Formula & Space group & Functional & Cell volume [Å³] & Number of atoms in the cell \\
\hline
Zr₂HfS₆ & Immm, no. 71 & DFT-LDA & 346.6 & 18 \\
InGa4ScN6 & Pmm2 & hybrid DFT (HSE06) & 149.9 & 12 \\